DFT results

Compound & Space group & Theory & Hyperbolic window width [eV] & Average interband dielectric loss factor ε″ over the 800–2500 nm band \\
\hline
BaNi2Ge2 & Cmcm & r²SCAN & 0.00 & 23 \\
Ni4ZnB & Immm & r²SCAN & 0.00 & 56 \\
Mg5Pd4Ag & P4/mmm & r²SCAN & 0.00 & 25 \\
Ca2AuIn & P4/mmm & r²SCAN & 0.00 & 30 \\